beryllium silicon nitride (BeSiN2) [No. 26], temperature: 300 by Boltzmann equation in the hybrid HSE06 -> mean lattice thermal conductivity in HSE06 at 300 K 208.0 W/(m K), lattice thermal conductivity in its worst direction at 300 K by the Boltzmann equation in HSE06 152.51 W/(m K), ratio of the best direction's lattice thermal conductivity to the worst's at 300 K by the Boltzmann equation in HSE06 1.92, mean width of the phonons, as a share of their frequency, at 300 K by the Boltzmann equation in HSE06 0.14 %, share of the lattice thermal conductivity that is tunnelling between modes at 300 K by the Boltzmann equation in HSE06 0.05 %
InGa2AlO6 [Cm], temperature: 300 by Boltzmann equation in the hybrid HSE06 -> mean lattice thermal conductivity in HSE06 at 300 K 11.72 W/(m K), lattice thermal conductivity in its worst direction at 300 K by the Boltzmann equation in HSE06 8.36 W/(m K), ratio of the best direction's lattice thermal conductivity to the worst's at 300 K by the Boltzmann equation in HSE06 1.90, mean width of the phonons, as a share of their frequency, in HSE06 at 300 K 1.6 %, share of the lattice thermal conductivity that is tunnelling between modes at 300 K by the Boltzmann equation in HSE06 2.00 %